SrMg$_3$Pt in P2$_1$/m
functional: r²SCAN
remark: metallic, and in good metals electrons carry most of the heat
ratio of bulk modulus to shear modulus: 3.00
longitudinal speed of sound: 3.39 km/s
v$_t$: 1.63 km/s
average sound velocity: 1.83 km/s
T$_{Debye}$: 187 K
κ$_L$,min: 0.44 W m⁻¹ K⁻¹

Ba$_3$Pd$_4$P$_4$ in C2/m
functional: r²SCAN
remark: metallic, and in good metals electrons carry most of the heat
ratio of bulk modulus to shear modulus: 2.27
longitudinal speed of sound: 4.22 km/s
v$_t$: 2.22 km/s
average sound velocity: 2.49 km/s
T$_{Debye}$: 265 K
κ$_L$,min: 0.62 W m⁻¹ K⁻¹

SrMg$_2$In$_9$ in P4/mmm
functional: r²SCAN
remark: metallic, and in good metals electrons carry most of the heat
ratio of bulk modulus to shear modulus: 3.51
longitudinal speed of sound: 3.03 km/s
v$_t$: 1.38 km/s
average sound velocity: 1.55 km/s
T$_{Debye}$: 157 K
κ$_L$,min: 0.37 W m⁻¹ K⁻¹

Sr$_2$YAg$_2$ in P4/mbm
functional: r²SCAN
remark: metallic, and in good metals electrons carry most of the heat
ratio of bulk modulus to shear modulus: 2.46
longitudinal speed of sound: 3.29 km/s
v$_t$: 1.69 km/s
average sound velocity: 1.89 km/s
T$_{Debye}$: 178 K
κ$_L$,min: 0.37 W m⁻¹ K⁻¹

K3VS4 in Pnma
functional: r2SCAN+rVV10
ratio of bulk modulus to shear modulus: 2.15
longitudinal speed of sound: 4.03 km/s
v$_t$: 2.16 km/s
average sound velocity: 2.41 km/s
T$_{Debye}$: 240 K
κ$_L$,min: 0.52 W m⁻¹ K⁻¹

LaPd$_4$Sb$_2$ in P4$_2$/mnm
functional: r²SCAN
remark: metallic, and in good metals electrons carry most of the heat
ratio of bulk modulus to shear modulus: 3.16
longitudinal speed of sound: 4.21 km/s
v$_t$: 1.99 km/s
average sound velocity: 2.24 km/s
T$_{Debye}$: 245 K
κ$_L$,min: 0.62 W m⁻¹ K⁻¹

C$_6$H$_{18}$I$_6$N$_2$Pb in P2$_1$/c
functional: r2SCAN+rVV10
ratio of bulk modulus to shear modulus: 2.65
longitudinal speed of sound: 2.48 km/s
v$_t$: 1.24 km/s
average sound velocity: 1.40 km/s
T$_{Debye}$: 166 K
κ$_L$,min: 0.44 W m⁻¹ K⁻¹

EuV$_2$Al$_{20}$ in Fd-3m
functional: r²SCAN
remark: metallic, and in good metals electrons carry most of the heat
ratio of bulk modulus to shear modulus: 1.42
longitudinal speed of sound: 7.35 km/s
v$_t$: 4.43 km/s
average sound velocity: 4.90 km/s
T$_{Debye}$: 574 K
κ$_L$,min: 1.4 W m⁻¹ K⁻¹

V$_2$Mn$_3$Ga in Cmmm
functional: r²SCAN
remark: metallic, and in good metals electrons carry most of the heat
ratio of bulk modulus to shear modulus: 1.24
longitudinal speed of sound: 5.39 km/s
v$_t$: 3.36 km/s
average sound velocity: 3.70 km/s
T$_{Debye}$: 461 K
κ$_L$,min: 1.2 W m⁻¹ K⁻¹

Ba$_7$Bi$_4$O in C2/m
functional: r2SCAN+rVV10
ratio of bulk modulus to shear modulus: 2.10
longitudinal speed of sound: 2.58 km/s
v$_t$: 1.39 km/s
average sound velocity: 1.55 km/s
T$_{Debye}$: 131 K
κ$_L$,min: 0.24 W m⁻¹ K⁻¹

Bi$_2$In$_2$Se$_5$ in P-3m1
functional: r2SCAN+rVV10
ratio of bulk modulus to shear modulus: 2.09
longitudinal speed of sound: 3.05 km/s
v$_t$: 1.65 km/s
average sound velocity: 1.84 km/s
T$_{Debye}$: 182 K
κ$_L$,min: 0.39 W m⁻¹ K⁻¹

Zr3TiAs2P2 in P3m1
functional: r²SCAN
remark: metallic, and in good metals electrons carry most of the heat
ratio of bulk modulus to shear modulus: 1.62
longitudinal speed of sound: 6.43 km/s
v$_t$: 3.74 km/s
average sound velocity: 4.15 km/s
T$_{Debye}$: 466 K
κ$_L$,min: 1.1 W m⁻¹ K⁻¹

AgOCN in P2$_1$/m
functional: r2SCAN+rVV10
ratio of bulk modulus to shear modulus: 3.30
longitudinal speed of sound: 2.83 km/s
v$_t$: 1.32 km/s
average sound velocity: 1.48 km/s
T$_{Debye}$: 183 K
κ$_L$,min: 0.52 W m⁻¹ K⁻¹

C20H14F4I2N2O4 in P-1
functional: r2SCAN+rVV10
ratio of bulk modulus to shear modulus: 2.47
longitudinal speed of sound: 2.90 km/s
v$_t$: 1.49 km/s
average sound velocity: 1.67 km/s
T$_{Debye}$: 221 K
κ$_L$,min: 0.65 W m⁻¹ K⁻¹

YCo$_2$AsN in Cmcm
functional: r²SCAN
remark: metallic, and in good metals electrons carry most of the heat
ratio of bulk modulus to shear modulus: 1.93
longitudinal speed of sound: 6.03 km/s
v$_t$: 3.34 km/s
average sound velocity: 3.72 km/s
T$_{Debye}$: 467 K
κ$_L$,min: 1.3 W m⁻¹ K⁻¹

TiTa$_3$S$_6$ in P6$_3$22
functional: r²SCAN
ratio of bulk modulus to shear modulus: 1.36
longitudinal speed of sound: 5.30 km/s
v$_t$: 3.23 km/s
average sound velocity: 3.57 km/s
T$_{Debye}$: 405 K
κ$_L$,min: 0.95 W m⁻¹ K⁻¹

PdCu$_4$Au in F-43m
functional: r²SCAN
remark: metallic, and in good metals electrons carry most of the heat
ratio of bulk modulus to shear modulus: 3.17
longitudinal speed of sound: 4.41 km/s
v$_t$: 2.08 km/s
average sound velocity: 2.34 km/s
T$_{Debye}$: 296 K
κ$_L$,min: 0.86 W m⁻¹ K⁻¹

La$_4$MgZn$_2$Al in R-3m
functional: r²SCAN
remark: metallic, and in good metals electrons carry most of the heat
ratio of bulk modulus to shear modulus: 1.89
longitudinal speed of sound: 3.66 km/s
v$_t$: 2.04 km/s
average sound velocity: 2.27 km/s
T$_{Debye}$: 223 K
κ$_L$,min: 0.47 W m⁻¹ K⁻¹

C$_{12}$H$_{10}$Cl$_2$N$_4$Zn in C2/c
functional: r2SCAN+rVV10
ratio of bulk modulus to shear modulus: 4.35
longitudinal speed of sound: 3.75 km/s
v$_t$: 1.57 km/s
average sound velocity: 1.78 km/s
T$_{Debye}$: 236 K
κ$_L$,min: 0.76 W m⁻¹ K⁻¹

Zr$_2$Ti$_2$Zn in C2/c
functional: r²SCAN
remark: metallic, and in good metals electrons carry most of the heat
ratio of bulk modulus to shear modulus: 2.76
longitudinal speed of sound: 4.85 km/s
v$_t$: 2.40 km/s
average sound velocity: 2.69 km/s
T$_{Debye}$: 301 K
κ$_L$,min: 0.76 W m⁻¹ K⁻¹

MgRuZn4 in Immm
functional: r²SCAN
remark: metallic, and in good metals electrons carry most of the heat
ratio of bulk modulus to shear modulus: 1.70
longitudinal speed of sound: 5.31 km/s
v$_t$: 3.05 km/s
average sound velocity: 3.39 km/s
T$_{Debye}$: 417 K
κ$_L$,min: 1.1 W m⁻¹ K⁻¹

RbHoSe$_2$ in R-3m
functional: r2SCAN+rVV10
ratio of bulk modulus to shear modulus: 1.60
longitudinal speed of sound: 3.71 km/s
v$_t$: 2.17 km/s
average sound velocity: 2.40 km/s
T$_{Debye}$: 231 K
κ$_L$,min: 0.47 W m⁻¹ K⁻¹

AlSiSe$_3$ in P-31m
functional: r2SCAN+rVV10
ratio of bulk modulus to shear modulus: 1.73
longitudinal speed of sound: 3.91 km/s
v$_t$: 2.24 km/s
average sound velocity: 2.49 km/s
T$_{Debye}$: 261 K
κ$_L$,min: 0.58 W m⁻¹ K⁻¹

La$_3$Rh$_2$PtSn$_3$ in P-62m
functional: r²SCAN
remark: metallic, and in good metals electrons carry most of the heat
ratio of bulk modulus to shear modulus: 2.48
longitudinal speed of sound: 4.09 km/s
v$_t$: 2.09 km/s
average sound velocity: 2.35 km/s
T$_{Debye}$: 245 K
κ$_L$,min: 0.57 W m⁻¹ K⁻¹